r²SCAN+D4 run on Li2CuGaF6 [C2/m, no. 12] finished: unit cell volume = 225.0 Å³, number of formula units Z = 2
DFT-r2SCAN run on Ti5Pd [Cmmm] finished: cell volume V (12 atoms) = 197.5 Å³, volume per atom = 16.46 Å³
SevenNet-l3i5 (machine-learned potential) run on Al6TeSe5 [C2/m] finished: cell volume (Z = 2) = 502.8 Å³
DFT-r2SCAN run on Au4Be3 [I-43d, no. 220] finished: volume of the unit cell = 393.7 Å³, number of formula units Z = 4, volume per atom = 14.06 Å³
rigid-ion Morse (force field) run on CaTiGeO5 [C2/c, no. 15] finished: cell volume (32 atoms) = 396.8 Å³
optPBE-vdW run on PtCd15 [P-6m2, no. 187] finished: volume of the unit cell = 350.5 Å³, number of atoms in the cell = 16
DFT-PBEsol run on Ni2SnO4 [Fd-3m, no. 227] (remark: not the ground state) finished: unit cell volume (Z = 8) = 612.9 Å³
DFT-HSE06 run on Au2InSn [R3m, no. 160] finished: conventional cell volume (hexagonal axes) = 278.4 Å³, number of atoms in the cell = 12
DFT-r2SCAN run on Au4CuSi [Cmmm, no. 65] finished: cell volume = 190.6 Å³, number of formula units Z = 2, volume per atom = 15.89 Å³
rev-vdW-DF2 run on SnPb3Se4 [Cm, no. 8] finished: conventional cell volume = 925.5 Å³, number of atoms in the cell = 32
r²SCAN+rVV10 run on Bi2O2ClF [P21/m, no. 11] finished: unit-cell volume = 203.4 Å³, number of atoms in the cell = 12, volume per atom = 16.95 Å³
DFT-PBE run on cubic spinel CdIn2O4 finished: cell volume V = 812.6 Å³, number of atoms in the cell = 56
optB88-vdW run on Mg2SiS4 [Fd-3m, no. 227] finished: cell volume (56 atoms) = 1081 Å³, volume per atom = 19.31 Å³
MACE-MPA-0 (machine-learned potential) run on CoAg2Ni6Cu6 [Fmm2, no. 42] finished: unit cell volume = 740.6 Å³, number of formula units Z = 4
PET-OMat-S+D3(BJ) (machine-learned potential) run on Na2LiAg2AuC6 [C2] finished: unit cell volume = 457.7 Å³, number of formula units Z = 2
r²SCAN+D3(BJ) run on Hf2TiS5Se [P3m1, no. 156] finished: unit-cell volume = 194.6 Å³, number of atoms in the cell = 9
DFT-r2SCAN run on La3Pd2Ge7 [P2/m] finished: cell volume (12 atoms) = 257.0 Å³
DFT (LDA) run on RbScC2O6 [R-3, no. 148] finished: volume of the conventional unit cell (hexagonal axes) = 381.0 Å³, number of atoms in the cell = 30
rev-vdW-DF2 run on rock-salt BaO [Fm-3m, no. 225] finished: unit cell volume = 168.8 Å³, number of formula units Z = 4
DFT-r2SCAN run on SrHg2In2 [I4/mmm] finished: unit-cell volume = 272.8 Å³, number of atoms in the cell = 10
DFT-r2SCAN run on MgP2 [Pna21] finished: conventional cell volume (Z = 4) = 277.3 Å³
DFT-HSE06 run on Ga2AlN3 [Imm2, no. 44] finished: volume of the conventional unit cell = 132.5 Å³, number of formula units Z = 2
EAM (force field) run on hcp Al [P63/mmc, no. 194] finished: volume of the conventional unit cell (2 atoms) = 33.97 Å³
r²SCAN+U run on SrCa3MnO5 [R3m, no. 160] finished: volume of the unit cell (hexagonal axes, Z = 3) = 413.7 Å³